1. B2 Hf1 Ta1 [Amm2, #38]: r²SCAN work of adhesion on sapphire(0001) (r2SCAN) 1.33 J m⁻²